Ca3PbF8 (Pm-3m); PBEsol; average high-frequency dielectric constant 2.601; αV/3 (300 K) 19.75 10⁻⁶/K; mode-averaged Grüneisen parameter at room temperature 1.907; Cp at room temperature 278.4 J/(mol K); S at 298.15 K 317.8 J/(mol K); static refractive index n(0) averaged over directions 1.613